DFT results

compound	space group	theory	result
Ta3NbC4	Pm-3m, No. 221	AM05	volume of the conventional unit cell (8 atoms) 87.44 Å³; volume per atom 10.93 Å³
Pb2Mg5Se7	R-3m, No. 166	DFT-r2SCAN	volume of the conventional unit cell (hexagonal axes, 42 atoms) 965.6 Å³; volume per atom 22.99 Å³
AgBe3AlS5	P31m	DFT-r2SCAN	volume of the conventional unit cell 484.5 Å³; number of formula units Z 3; volume per atom 16.15 Å³
ScCoSi3	Cmmm	DFT-r2SCAN	volume of the conventional unit cell (Z = 4) 301.0 Å³